First-principles data

compound & space group & case & method & Drude plasma energy ħω_p [eV] \\
\hline
Y4SbSe3 & I4/mmm & wavelength: 633, thickness: 10 & PBEsol, from the optical spectrum & 5.17 \\
Sc4NiIr2 & R-3m & - & r2SCAN, from the optical spectrum & 4.11 \\
Nb2Mn3Al & P63/mmc & - & r2SCAN+rVV10, from the optical spectrum & 1.79 \\
NdPd4As2 & P42/mnm & - & r2SCAN, from the optical spectrum & 3.67 \\
Ti5Ge2Sb2 & Cmce & - & r2SCAN, from the optical spectrum & 1.86 \\
Bi4Ir6O19 & I23 & - & r2SCAN, from the optical spectrum & 0.99 \\
Mg2Ti8N11 & P-1 & - & r2SCAN, from the optical spectrum & 3.21 \\